SnAl2C2 (P-3m1) was studied in r2SCAN meta-GGA, where its volume equals 13.8 Å³ per atom.
cubic Ti$_{2}$MnCo (Fm-3m) (no spin) was studied in r2SCAN meta-GGA, where its density equals 6.78 g/cm³, its cohesive energy equals 4.59 eV/atom and its states at Fermi level equals 0.36 per eV per atom.
Within r2SCAN+rVV10, tetragonal Cs$_{3}$BiO$_{4}$ (I-42m) is found to have a density of 5.25 g/cm³, an energy above competing phases of 68 meV/atom and a cohesive energy of 3.41 eV/atom.
rhombohedral Ra$_{2}$FePdO$_{6}$ (R3m) was studied in r2SCAN+U (remark: the magnetic order is undecided), where its net moment equals 0.40 μB per atom.
Within GLLB-SC, trigonal ordered MgS$_{0.5}$Se$_{0.5}$ (P3m1) is found to have a calculated smallest direct gap of 5.402 eV.
Within PBEsol with the coupling to phonons, tetragonal NaLi$_{4}$ (I4/m) is found to have a Sommerfeld coefficient γ of 7.42 mJ/(mol K²).
rhombohedral (H$_{3}$O)PbI$_{3}$ (R-3) was studied in HSE06 hybrid DFT, where its calculated least direct gap equals 3.83 eV.
Within G0W0 with spin-orbit coupling, Si2N3H (Cmc21) is found to have a calculated band gap of 7.45 eV.
Within the Bethe-Salpeter equation (on r2SCAN's bands), rhombohedral Na$_{3}$PO$_{3}$S (R3c) (gap: G0W0) is found to have a binding energy of the lowest singlet exciton by the Bethe-Salpeter equation of 1.045 eV, a height of the first bright exciton above the lowest singlet of 407 meV, a separation of the lowest singlet from the first that isn't dark of 104 meV, a total oscillator strength of the first bright exciton of 2.42 per nm³, a best-polarised oscillator strength of the first bright exciton of 3.6 per nm³ and a height of the lowest singlet exciton above the lowest triplet of 663.1 meV.
Within GGA-PBE, orthorhombic LaPtTe (Pnma) is found to have an energy of formation of -1.06 eV per atom.
In the lab, CeO2 (Fm-3m) at ambient pressure shows a band gap of 3.2 eV (approximate value). Within PBE0, ceria (cerium(IV) oxide) (at 5 GPa) is found to have a calculated band gap of 4.45 eV.
Within r2SCAN+U, VTcOF5 (P2/c) is found to have a largest atomic moment of 1.52 μB, a magnetisation of 0.00 T and a lead of parallel spins over the best other order of -144 meV per magnetic atom.